Calculated properties

At the r²SCAN+SOC level, gamma-LiAlSiO₄ shows a spin splitting of the valence band of 0.00 meV and a conduction band spin-splitting energy of 0.00 meV. At the r²SCAN+SOC level, C₁₀H₇ClN₄ in P1̄ shows a spin splitting of the valence band of 0.00 meV, a valence-band spin-splitting strength α_v of 0.00 eV Å, a conduction band spin-splitting energy of 0.00 meV and a spin-splitting strength α in the conduction band of 0.00 eV Å. According to r²SCAN+SOC, C₁₆H₁₂F₄N₂ in P2₁/c has a spin splitting of the valence band of 0.00 meV, a valence-band spin-splitting strength α_v of 0.00 eV Å, a conduction band spin-splitting energy of 0.00 meV and a spin-splitting strength α in the conduction band of 0.00 eV Å. According to r²SCAN+SOC, C₃₀H₂₈N₂O₄S₄ in P1̄ has a spin splitting of the valence band of 0.00 meV, a valence-band spin-splitting strength α_v of 0.00 eV Å, a conduction band spin-splitting energy of 0.00 meV and a spin-splitting strength α in the conduction band of 0.00 eV Å. At the r²SCAN+SOC level, CH₃NH₃SnCl₃ in Pm shows a spin splitting of the valence band of 26 meV, a valence-band spin-splitting strength α_v of 0.46 eV Å, a conduction band spin-splitting energy of 240 meV and a spin-splitting strength α in the conduction band of 1.6 eV Å. At the r²SCAN+SOC level, C₁₀H₁₀N₂O₃ in P1̄ shows a spin splitting of the valence band of 0.00 meV, a valence-band spin-splitting strength α_v of 0.00 eV Å, a conduction band spin-splitting energy of 0.00 meV and a spin-splitting strength α in the conduction band of 0.00 eV Å. At the r²SCAN+SOC level, Cs₂PdCl₄ in P4/mmm shows a spin splitting of the valence band of 0.00 meV, a valence-band spin-splitting strength α_v of 0.00 eV Å, a conduction band spin-splitting energy of 0.00 meV and a spin-splitting strength α in the conduction band of 0.00 eV Å. According to r²SCAN+SOC, Sr₄V₂O₉ in P3̄c1 has a spin splitting of the valence band of 0.00 meV, a valence-band spin-splitting strength α_v of 0.00 eV Å, a conduction band spin-splitting energy of 0.00 meV and a spin-splitting strength α in the conduction band of 0.00 eV Å. At the r²SCAN+SOC level, Cs₂SrSnBr₆ in P4/mmm shows a spin splitting of the valence band of 0.00 meV, a valence-band spin-splitting strength α_v of 0.00 eV Å, a conduction band spin-splitting energy of 0.00 meV and a spin-splitting strength α in the conduction band of 0.00 eV Å. At the r²SCAN+SOC level, C₁₀H₄O₄Pb in P1̄ shows a spin splitting of the valence band of 0.00 meV, a valence-band spin-splitting strength α_v of 0.00 eV Å, a conduction band spin-splitting energy of 0.00 meV and a spin-splitting strength α in the conduction band of 0.00 eV Å. At the r²SCAN+SOC level, Rb₂B₄O₅(OH)₄·H₂O in P1̄ shows a spin splitting of the valence band of 0.00 meV, a valence-band spin-splitting strength α_v of 0.00 eV Å, a conduction band spin-splitting energy of 0.00 meV and a spin-splitting strength α in the conduction band of 0.00 eV Å. According to r²SCAN+SOC, C12H14N2O8S2 in P21/c has a spin splitting of the valence band of 0.00 meV, a valence-band spin-splitting strength α_v of 0.00 eV Å, a conduction band spin-splitting energy of 0.00 meV and a spin-splitting strength α in the conduction band of 0.00 eV Å.